DFT results

formula & space group & case & method & remark & result \\
\hline
CoNi2AuN & P4/mmm & - & r2SCAN meta-GGA & - & lightness (L*) 74; a* 0.00; CIELAB yellow-blue coordinate b* 8; CIELAB chroma C* 8 \\
Sc$_{2}$MoMn$_{3}$ & C2/m, no. 12 & - & r2SCAN meta-GGA & - & incompressibility 76 GPa \\
Cu$_{2}$CdGeTeS$_{3}$ & Cm, no. 8 & - & r2SCAN meta-GGA & - & VBM shift per unit temperature at 300 K excluding lattice expansion 0.01 meV/K; VBM ZPR (fixed lattice) 14 meV; VB edge energy shift ΔE$_{v}$ at 300 K excluding lattice expansion 13 meV \\
SrCa$_{4}$Te$_{5}$ & I4/mmm, no. 139 & - & r2SCAN+rVV10 & - & mean onsite force constant of the strontium atoms 84 N/m; mean onsite force constant of the calcium atoms 59 N/m; mean onsite force constant of the tellurium atoms 72 N/m \\
ZrNbCB & P4/mmm & - & MACE-MPA-0 (machine-learned potential) & - & incompressibility 246 GPa \\
Sn3Se3S & P21/m & - & r2SCAN+rVV10 & - & elastic modulus c$_{11}$ 40.8 GPa; elastic modulus c$_{12}$ 28.7 GPa; elastic modulus c$_{13}$ 16.3 GPa; elastic modulus c$_{22}$ 92.1 GPa; elastic modulus c$_{23}$ 30.8 GPa; elastic modulus c$_{33}$ 54.6 GPa \\
LaCuSiN & P4/nmm & - & r2SCAN meta-GGA & - & mean ε2 over 800–2500 nm (interband only, no Drude term) 8.8 \\
LiMnPO$_{4}$ & Pnma, no. 62 & - & HSE06 hybrid DFT & - & calculated bandgap 5.36 eV \\
Ti$_{2}$MnGe$_{2}$ & P4/mbm, no. 127 & - & r2SCAN meta-GGA & - & electronic DOS at the Fermi energy 0.50 per eV per atom \\
FeInGaF$_{6}$ & C2, no. 5 & - & GW (G₀W₀@r2SCAN) & - & calculated bandgap 4.36 eV \\
MoBr$_{3}$ & Pmmn, no. 59 & - & r2SCAN0 & in its own antiferromagnetic order & net magnetization 0.00 μ_B/atom \\
Ba$_{8}$Bi$_{4}$OF$_{2}$ & I4/mmm, no. 139 & conduction-band electrons & HSE06 with spin–orbit coupling & - & thermopower at 300 K for a doping level of 1e+18 cm⁻³ -439 μV/K; thermopower at 300 K for a doping level of 1e+19 cm⁻³ -242 μV/K; thermopower at 300 K for a doping level of 1e+20 cm⁻³ -76 μV/K \\
PtCOCl$_{2}$ & P4$_{2}$/m, no. 84 & - & r2SCAN+rVV10 & - & energy above the convex hull 104 meV per atom; cohesive energy (E$_{coh}$) 4.54 eV per atom; theoretical density 4.69 g/cm³; formation energy with SOC -0.669 eV per atom \\
Rb$_{2}$TiF$_{6}$ & P6$_{3}$mc, no. 186 & - & r2SCAN meta-GGA & - & pressure coefficient of the band gap dE_g/dP 9.1 meV/GPa; calculated volumetric deformation potential of the energy gap -0.22 eV; calculated rate of change of the minimum vertical gap with the natural logarithm of volume -0.22 eV; incompressibility K 24.6 GPa \\
CsLiUCl$_{5}$ & C2/c, no. 15 & - & r2SCAN+U & - & electron mass 3° off the c-axis 4.0 m₀; electron effective mass at 3° from the normal to the bc plane 46 m₀ \\
Tl2TcF6 & P-3m1 & - & r2SCAN meta-GGA & - & energy above the convex hull 0.0 meV per atom; cohesive energy (E$_{coh}$) 4.08 eV per atom; theoretical density 6.95 g/cm³; formation energy with SOC -2.288 eV per atom \\